Calculated properties

Crystal & Space group & Case & Functional & Remark & Result \\
\hline
In1 Si6 Te8 & R$\bar{3}$ & - & r2SCAN+rVV10 & - & barrier height for layer gliding 7.95 meV Å⁻²; energy barrier for interlayer sliding at the more resistant gap if two exist 7.95 meV Å⁻² \\
non-crystalline Zr$_{33.33}$O$_{66.67}$ & - & $\mathrm{Lu_{Zr}}$, mean value for the sites sampled & HSE06 & this method missed its lab check; a learned potential made the glass; only 2 of 6 sites gave a value & vertical CTL (-1 → 0) vs. VBM 0.02 eV; vertical charge transition level below the CBM, charge -1 to 0 5.25 eV \\
Pnma MoO3(100) on Fm-3m PbS(100) & - & - & r2SCAN+rVV10 & - & separation work 0.46 J/m^2; shortest nearest-neighbour distance across the interface 2.62 angstrom; potential step due to the interface dipole 2.41 eV \\
Mg1 Ni2 O4 & Cm & - & r2SCAN+U & - & heat of formation -1.54 eV/atom \\